Computed values

## K4BeAs2 (space group R-3m)
r2SCAN+rVV10 results
unit-cell volume (hexagonal axes, 21 atoms): 706.9 Å³

## monoclinic SrCrO4
r2SCANh results
unit-cell volume (Z = 4): 341.5 Å³
volume per atom: 14.23 Å³

## Li3Mn3Ti2O10 (space group P-1, triclinic)
r2SCAN+U results
unit-cell volume: 187.7 Å³
number of formula units Z: 1

## LaIrBe (space group P4/nmm)
DFT-PBE results
unit-cell volume: 130.3 Å³
number of formula units Z: 2

## BaPt4Se6 (space group C2/m, monoclinic)
DFT-r2SCAN results
unit-cell volume: 557.7 Å³
number of formula units Z: 2

## La2RhCN2 (space group Immm, orthorhombic)
r2SCAN+rVV10 results
unit-cell volume (12 atoms): 188.2 Å³

## Heusler LiNi2Sn
PET-OMAD-S (machine-learned potential) results
unit-cell volume (16 atoms): 207.1 Å³

## Pd3Cu2 (space group R-3m, rhombohedral)
HISS results
unit-cell volume (hexagonal axes, Z = 3): 208.0 Å³

## ThCu2Si2 (space group P4/nmm)
DFT-r2SCAN results
unit-cell volume (10 atoms): 165.7 Å³

## LaCu2Ge2 (space group I4/mmm)
LDA+U results
unit-cell volume: 172.3 Å³
number of atoms in the cell: 10

## RbPuGeSe3 (space group P21/m, monoclinic)
r2SCAN+rVV10 results
unit-cell volume: 380.2 Å³
number of atoms in the cell: 12

## Hf9Ni11 (space group I4/m, tetragonal)
MACE-MPA-0 (machine-learned potential) results
unit-cell volume (40 atoms): 629.9 Å³

## TaPt5 (space group C2/m, monoclinic)
EAM (force field) results
unit-cell volume: 186.5 Å³
number of atoms in the cell: 12
volume per atom: 15.54 Å³

## SrPbSn2O6 (space group Amm2)
MACE-MPA-0 (machine-learned potential) results
unit-cell volume: 278.5 Å³
number of formula units Z: 2

## CsTl2Bi2Ta3O12 (space group R-3m, rhombohedral)
DFT-r2SCAN results
unit-cell volume (hexagonal axes): 1163 Å³
number of atoms in the cell: 60

## Ta2NbB4 (space group Immm)
DFT-r2SCAN results
unit-cell volume: 145.0 Å³
number of formula units Z: 2

## CsGeO6Cl (space group P312, trigonal)
DFT-PBEsol results
unit-cell volume (9 atoms): 131.8 Å³

## Pb2Sb2O7 (space group Imma)
DFT-PBEsol results
unit-cell volume: 615.9 Å³
number of formula units Z: 4
volume per atom: 14.00 Å³

## NiPdCu4Zn6 (space group I4/mmm)
DFT-PBEsol results
unit-cell volume: 298.7 Å³
number of atoms in the cell: 24

## Ge3S3Se2Te (space group P3m1, trigonal)
r2SCAN+rVV10 results
unit-cell volume (9 atoms): 198.7 Å³
volume per atom: 22.08 Å³

## Ti2PtSi2 (space group Immm)
HSEsol results
unit-cell volume: 145.2 Å³
number of formula units Z: 2
volume per atom: 14.52 Å³

## alpha-PbO2-type GeO2
r2SCAN+rVV10 results
unit-cell volume: 108.8 Å³
number of atoms in the cell: 12

## InGa2Al3N6 (space group P31m, trigonal)
PET-MAD-S 1.6 (machine-learned potential) results
unit-cell volume: 138.1 Å³
number of formula units Z: 1
volume per atom: 11.51 Å³

## Ba2InF7 (space group Pna21, orthorhombic)
DFT-r2SCAN results
unit-cell volume (Z = 4): 642.0 Å³
volume per atom: 16.05 Å³